When NbAg₆F₁₂ (R-3) is calculated with DFT (r2SCAN), the site moments (Ag) is 0.11 μB.